First-principles data

r2SCAN run on CaMgZn11 (space group #12) finished: Zn 3d orbital occupancy per atom = 10, EF-referenced center of mass of the occupied Zn 3d partial DOS = -7.67 eV
r2SCAN+rVV10 run on Sr3BiAs (space group #14) finished: As 4p orbital occupancy per atom = 4.9, centre of gravity of the occupied As 4p states with respect to the top of the valence band = -1.12 eV
r2SCAN run on Yb2Tl (space group #62) finished: Yb 5d orbital occupancy per atom = 1.5, EF-referenced center of mass of the occupied Yb 5d partial DOS = -2.27 eV, Yb 4f orbital occupancy per atom = 13.8, EF-referenced center of mass of the occupied Yb 4f partial DOS = -0.31 eV, Tl 6s orbital occupancy per atom = 1.1, EF-referenced center of mass of the occupied Tl 6s partial DOS = -6.87 eV
r2SCAN run on Sc2SnS (space group #166) finished: Sc 3d orbital occupancy per atom = 2.0, EF-referenced center of mass of the occupied Sc 3d partial DOS = -2.82 eV, Sn 5s orbital occupancy per atom = 1.5, EF-referenced center of mass of the occupied Sn 5s partial DOS = -7.76 eV, Sn 5p orbital occupancy per atom = 3.0, EF-referenced center of mass of the occupied Sn 5p partial DOS = -2.69 eV
r2SCAN run on Ti2Fe2IrPdAl2 (space group P-4m2) finished: Ti 3d orbital occupancy per atom = 2.8, EF-referenced center of mass of the occupied Ti 3d partial DOS = -2.49 eV, Fe 3d orbital occupancy per atom = 7.0, EF-referenced center of mass of the occupied Fe 3d partial DOS = -1.55 eV, Ir 5d orbital occupancy per atom = 8.0, EF-referenced center of mass of the occupied Ir 5d partial DOS = -3.80 eV
r2SCAN run on AgAu5Ga2 (space group Immm) finished: Ag 4d orbital occupancy per atom = 9.9, EF-referenced center of mass of the occupied Ag 4d partial DOS = -4.54 eV, Au 5d orbital occupancy per atom = 9.7, EF-referenced center of mass of the occupied Au 5d partial DOS = -4.82 eV, Ga 4s orbital occupancy per atom = 1.4, EF-referenced center of mass of the occupied Ga 4s partial DOS = -6.66 eV
r2SCAN run on HfRh3Ga2 (space group #164) finished: Hf 5d orbital occupancy per atom = 2.8, EF-referenced center of mass of the occupied Hf 5d partial DOS = -3.83 eV, Rh 4d orbital occupancy per atom = 8.4, EF-referenced center of mass of the occupied Rh 4d partial DOS = -3.37 eV, Ga 4s orbital occupancy per atom = 1.0, EF-referenced center of mass of the occupied Ga 4s partial DOS = -8.06 eV
r2SCAN run on La2NiN3 (space group #71) finished: N 2p orbital occupancy per atom = 3.9, EF-referenced center of mass of the occupied N 2p partial DOS = -2.37 eV
r2SCAN run on V6MnAl (space group #38) finished: V 3d orbital occupancy per atom = 4.0, EF-referenced center of mass of the occupied V 3d partial DOS = -1.41 eV, Mn 3d orbital occupancy per atom = 5.8, EF-referenced center of mass of the occupied Mn 3d partial DOS = -1.95 eV, Al 3p orbital occupancy per atom = 2.7, EF-referenced center of mass of the occupied Al 3p partial DOS = -2.77 eV
r2SCAN+rVV10 run on La3RuBr3 (space group I4132) finished: Br 4p orbital occupancy per atom = 5.3, EF-referenced center of mass of the occupied Br 4p partial DOS = -5.11 eV
r2SCAN run on Hf2CoNi6 (space group #12) finished: Hf 5d orbital occupancy per atom = 3.2, EF-referenced center of mass of the occupied Hf 5d partial DOS = -2.86 eV, Co 3d orbital occupancy per atom = 7.8, EF-referenced center of mass of the occupied Co 3d partial DOS = -2.46 eV, Ni 3d orbital occupancy per atom = 8.8, EF-referenced center of mass of the occupied Ni 3d partial DOS = -2.09 eV
r2SCAN run on TiNbB4 (space group #71) finished: Ti 3d orbital occupancy per atom = 2.9, EF-referenced center of mass of the occupied Ti 3d partial DOS = -3.54 eV, Nb 4d orbital occupancy per atom = 4.1, EF-referenced center of mass of the occupied Nb 4d partial DOS = -4.56 eV, B 2p orbital occupancy per atom = 2.5, EF-referenced center of mass of the occupied B 2p partial DOS = -5.87 eV
r2SCAN+U run on CoPtO2 delafossite finished: Co 3d orbital occupancy per atom = 7.2, EF-referenced center of mass of the occupied Co 3d partial DOS = -3.93 eV, Pt 5d orbital occupancy per atom = 8.6, EF-referenced center of mass of the occupied Pt 5d partial DOS = -3.37 eV, O 2p orbital occupancy per atom = 4.9, EF-referenced center of mass of the occupied O 2p partial DOS = -6.27 eV
r2SCAN run on LaMgPtAl (space group #38) finished: La 5d orbital occupancy per atom = 2.4, EF-referenced center of mass of the occupied La 5d partial DOS = -2.44 eV, La 4f orbital occupancy per atom = 0.2, EF-referenced center of mass of the occupied La 4f partial DOS = -1.95 eV, Pt 5d orbital occupancy per atom = 9.1, EF-referenced center of mass of the occupied Pt 5d partial DOS = -3.88 eV
r2SCAN run on LaMgPd2Ge2 (space group #164) finished: La 5d orbital occupancy per atom = 2.1, EF-referenced center of mass of the occupied La 5d partial DOS = -2.22 eV, La 4f orbital occupancy per atom = 0.2, EF-referenced center of mass of the occupied La 4f partial DOS = -1.62 eV, Pd 4d orbital occupancy per atom = 9.3, EF-referenced center of mass of the occupied Pd 4d partial DOS = -3.51 eV
r2SCAN run on Na2Ga2O2SeS (space group #6) finished: Se 4p orbital occupancy per atom = 4.7, centre of gravity of the occupied Se 4p states with respect to the top of the valence band = -1.29 eV, S 3p orbital occupancy per atom = 4.8, centre of gravity of the occupied S 3p states with respect to the top of the valence band = -1.51 eV